Simulation summary

compound  space group  theory  result
Na3La2HoSe6  C2/m  r²SCAN+rVV10  volume of the unit cell 646.8 Å³; number of formula units Z 2
Fe3Al2Si3O12  Ia-3d  RPBE  volume of the unit cell 1624 Å³; number of formula units Z 8; volume per atom 10.15 Å³
LiLaMg2  Fm-3m  r2SCAN  cell volume V 426.6 Å³; number of formula units Z 4
HgBe3Se4  P-43m  r2SCAN  unit cell volume (Z = 1) 160.0 Å³; volume per atom 19.99 Å³
wurtzite GaSb  -  PET-OMat-S+D3(BJ) (machine-learned potential)  cell volume V 115.3 Å³; number of atoms in the cell 4; volume per atom 28.84 Å³
In3W  Fm-3m  PBEsol  cell volume V 329.9 Å³; number of atoms in the cell 16
Sc3CuAl2  P4/mmm  r²SCAN+SOC  unit cell volume (Z = 1) 111.5 Å³
Rh3Pd5  I-4m2  r2SCAN  cell volume V (16 atoms) 232.2 Å³; volume per atom 14.51 Å³
Be2PN3  Cmc2_1  r²SCAN+rVV10  unit cell volume (24 atoms) 186.7 Å³; volume per atom 7.780 Å³
In3AlP3Sb  Amm2  LDA  unit-cell volume 409.8 Å³; number of formula units Z 2
Fr3Mn2F9  C2  r²SCAN+U+rVV10  cell volume V (Z = 2) 515.2 Å³
BaN2  C2/c  PET-MAD-S 1.6 (machine-learned potential)  cell volume V (Z = 4) 217.9 Å³; volume per atom 18.16 Å³
LaAu4Ag  F-43m  OFR2  volume of the conventional unit cell (Z = 4) 479.4 Å³
Co2C  Pnnm  PBE  unit cell volume (6 atoms) 54.60 Å³
Y5V2O12  P-1  r²SCAN+U  conventional cell volume (Z = 1) 241.9 Å³
SrNiSn2Si  I4mm  MS1  cell volume (10 atoms) 218.6 Å³
CdSnAsSb  I2_12_12_1  PET-OMAD-S (machine-learned potential)  volume of the unit cell (16 atoms) 496.1 Å³; volume per atom 31.01 Å³
CsCl-type YbIn  -  HSE06  unit cell volume (Z = 1) 57.38 Å³
AgLiZnGeTe4  I-4  PET-OMAD-S (machine-learned potential)  unit cell volume 466.7 Å³; number of atoms in the cell 16
PbBiVO5  C2/m  r2SCAN  unit cell volume 487.4 Å³; number of atoms in the cell 32
ThCr2Si2-type SrCo2Si2  I4/mmm  PBE  volume of the unit cell (Z = 2) 166.4 Å³
Ti2CoNi  Amm2  r2SCAN  unit cell volume (Z = 4) 211.1 Å³
CdZn2SSe2  I-4m2  PET-MAD-S 1.6+D3(BJ) (machine-learned potential)  unit cell volume 277.0 Å³; number of atoms in the cell 12; volume per atom 23.09 Å³
CoAlCrBSe6  R3  r²SCAN+rVV10  unit cell volume (hexagonal axes) 2227 Å³; number of atoms in the cell 120